DFT results

crystal & space group & system & theory & remark & result \\
\hline
VTa2NbC4 & Pmmm, No. 47 & - & PBEsol+DMFT & - & max. long-lived d moment (PM state) 0.270 μB; largest instantaneous d-shell moment m_inst 1.788 μB; QP mass enhancement 1.160 \\
CrMn2Pd & Fm-3m & on the lattice of CrMn2Ni & PBEsol+DMFT & - & max. long-lived d moment (PM state) 3.351 μB; largest instantaneous d-shell moment m_inst 3.557 μB \\
CrPd4 & I4/m & (001) surface, 7.7 Å film & PBEsol+DMFT & not the ground state & max. long-lived d moment (PM state) 4.554 μB; largest instantaneous d-shell moment m_inst 4.610 μB \\
Mn6Co7 & R-3m & at 4 GPa & PBEsol+DMFT & doubtful: the result may owe much to the strain of another method's geometry & max. long-lived d moment (PM state) 3.279 μB; largest instantaneous d-shell moment m_inst 3.507 μB \\
CoPdB2 & P21/c & -2% uniaxial strain along [010] & PBEsol+DMFT & - & max. long-lived d moment (PM state) 0.162 μB; largest instantaneous d-shell moment m_inst 1.430 μB; QP mass enhancement 1.273 \\
Mn8N & - & (111) film, thickness of about 8 Å, with substitution of the outermost Mn by Fe & PBEsol+DMFT & - & max. long-lived d moment (PM state) 2.062 μB; largest instantaneous d-shell moment m_inst 2.549 μB; QP mass enhancement 3.115 \\
Ni3V2O8 & Cmce & - & PBEsol+DMFT & - & max. long-lived d moment (PM state) 1.829 μB; largest instantaneous d-shell moment m_inst 1.880 μB \\
Fe4Pt3Pd & Pmmm, No. 47 & - & PBEsol+DMFT & - & max. long-lived d moment (PM state) 2.729 μB; largest instantaneous d-shell moment m_inst 2.905 μB \\
GeCu2O4 & Fddd & +2% biaxial strain in the (110) plane, other dimensions held & PBEsol+DMFT & - & max. long-lived d moment (PM state) 0.858 μB; largest instantaneous d-shell moment m_inst 0.941 μB \\
Ni2O3 & Cmcm, No. 63 & - & PBEsol+DMFT & - & max. long-lived d moment (PM state) 1.852 μB; largest instantaneous d-shell moment m_inst 1.910 μB \\
Fe3CoSn8 & P422 & - & PBEsol+DMFT & - & max. long-lived d moment (PM state) 1.597 μB; largest instantaneous d-shell moment m_inst 2.202 μB; QP mass enhancement 3.469 \\
Ir4Fe & R-3m & - & PBEsol+DMFT & - & max. long-lived d moment (PM state) 2.094 μB; largest instantaneous d-shell moment m_inst 2.569 μB \\
Y3Ni3Cd2N2 & R-3m, No. 166 & - & PBEsol+DMFT & - & max. long-lived d moment (PM state) 0.087 μB; largest instantaneous d-shell moment m_inst 1.006 μB; QP mass enhancement 1.243 \\
Nb2PtAu & I4/mmm & - & PBEsol+DMFT & - & max. long-lived d moment (PM state) 0.106 μB; largest instantaneous d-shell moment m_inst 1.739 μB; QP mass enhancement 1.093 \\
VWSi2C4 & P3m1, No. 156 & constrained to the NbWSi2C4 lattice & PBEsol+DMFT & - & max. long-lived d moment (PM state) 0.111 μB; largest instantaneous d-shell moment m_inst 1.688 μB; QP mass enhancement 1.063 \\
GdNiZn & P31m, No. 157 & aluminum replacing nickel (9-fold site), sublattice concentration 1/9 & PBEsol+DMFT & - & max. long-lived d moment (PM state) 0.041 μB; largest instantaneous d-shell moment m_inst 0.987 μB \\
BaPbTiNbO6 & I4/mmm, No. 139 & 4.5 GPa & PBEsol+DMFT & - & max. long-lived d moment (PM state) 0.153 μB; largest instantaneous d-shell moment m_inst 1.454 μB; QP mass enhancement 1.211 \\
VZn3 & Pm-3m, No. 221 & - & PBEsol+DMFT & - & max. long-lived d moment (PM state) 0.752 μB; largest instantaneous d-shell moment m_inst 2.198 μB; QP mass enhancement 1.720 \\
MgPd6Ga & P4/mmm, No. 123 & - & PBEsol+DMFT & - & max. long-lived d moment (PM state) 0.056 μB; largest instantaneous d-shell moment m_inst 0.705 μB; QP mass enhancement 1.071 \\
Sc2Mn3Ge(10-10) surface & P63/mmc, No. 194 & 8.5 Å thick film & PBEsol+DMFT & - & max. long-lived d moment (PM state) 3.212 μB; largest instantaneous d-shell moment m_inst 3.410 μB \\
PdTl2Br6 & Fm-3m, No. 225 & - & PBEsol+DMFT & - & max. long-lived d moment (PM state) 0.004 μB; largest instantaneous d-shell moment m_inst 1.004 μB \\
Fe3CoAl4 & P4/mmm, No. 123 & - & PBEsol+DMFT & - & max. long-lived d moment (PM state) 0.623 μB; largest instantaneous d-shell moment m_inst 1.732 μB; QP mass enhancement 1.698 \\
Ta3VC4 & Pm-3m, No. 221 & uniaxial strain ∥ [001]: +1.6% & PBEsol+DMFT & - & max. long-lived d moment (PM state) 0.327 μB; largest instantaneous d-shell moment m_inst 1.809 μB; QP mass enhancement 1.202 \\
Sr3MgCo2O6 & C2, No. 5 & - & PBEsol+DMFT & not the ground state & max. long-lived d moment (PM state) 2.832 μB; largest instantaneous d-shell moment m_inst 2.865 μB \\
Y3Ru2In & P4/mmm & - & PBEsol+DMFT & - & max. long-lived d moment (PM state) 0.045 μB; largest instantaneous d-shell moment m_inst 1.458 μB; QP mass enhancement 1.077 \\
Nb2PtPd3 & Pmm2, No. 25 & - & PBEsol+DMFT & - & max. long-lived d moment (PM state) 0.112 μB; largest instantaneous d-shell moment m_inst 1.760 μB; QP mass enhancement 1.096 \\
CuFe4AlTe8 & P-42m, No. 111 & - & PBEsol+DMFT & not the ground state & max. long-lived d moment (PM state) 2.335 μB; largest instantaneous d-shell moment m_inst 2.647 μB \\
anti-CdI2-type Ti2O & P-3m1 & +1.5% shear strain between [11-20] and [1-100] & PBEsol+DMFT & - & max. long-lived d moment (PM state) 0.071 μB; largest instantaneous d-shell moment m_inst 1.575 μB; QP mass enhancement 1.221 \\
Ag5Pt4Ni & Pmmm, No. 47 & - & PBEsol+DMFT & - & max. long-lived d moment (PM state) 0.721 μB; largest instantaneous d-shell moment m_inst 1.031 μB \\
Y5NiSe4 & I4/m, No. 87 & (001) biaxial strain, ε∥ = +2.4%, ε⊥ = 0 & PBEsol+DMFT & - & max. long-lived d moment (PM state) 0.039 μB; largest instantaneous d-shell moment m_inst 1.037 μB; QP mass enhancement 1.021 \\
CoPt3Ni4 & Imm2 & -1% biaxial strain in the (100) plane & PBEsol+DMFT & - & max. long-lived d moment (PM state) 1.418 μB; largest instantaneous d-shell moment m_inst 1.827 μB; QP mass enhancement 2.364 \\
LaCo2Sb2 & Fmmm, No. 69 & - & PBEsol+DMFT & - & max. long-lived d moment (PM state) 0.539 μB; largest instantaneous d-shell moment m_inst 1.421 μB; QP mass enhancement 1.960 \\